Pt₄Sn₁₂Bi (Im-3, no. 204) | r2SCAN | E_hull: 89 meV per atom | cohesive energy (E_coh): 3.99 eV per atom | density of states at the Fermi energy: 0.59 per eV per atom | γ_bare: 23.6 mJ/(mol K²) | D_calc: 9.27 g cm⁻³ | formation enthalpy with spin-orbit coupling: -0.221 eV per atom
Ca₂IrPd₃As₄ (P-4m2, no. 115) | r2SCAN | E_hull: 117 meV per atom | cohesive energy (E_coh): 4.22 eV per atom | density of states at the Fermi energy: 0.46 per eV per atom | γ_bare: 10.9 mJ/(mol K²) | D_calc: 7.87 g cm⁻³ | formation enthalpy with spin-orbit coupling: -0.714 eV per atom